Calculated properties

PET-OMAD-S (machine-learned potential) run on In3Pt2 in P-3m1 finished: cell volume (5 atoms) = 99.17 Å³
EAM (force field) run on Ni4Pd3Pt in I4/mmm finished: unit-cell volume = 206.8 Å³, number of formula units Z = 2